{"formula": "ReS2Se2Ta", "sg": "P3m1", "xc": "rVV10", "unit cell volume (6 atoms) [Å³]": 123.4}